ordered Cd0.25Zn0.75Se [Amm2] / r2SCAN+rVV10 / shortest Zn–Se bond length: 2.43 Å / shortest Cd–Se bond length: 2.59 Å
Ti5Ge [P-62m] / r2SCAN / Ti–Ti nearest-neighbor distance: 2.70 Å / shortest Ti–Ge bond length: 2.77 Å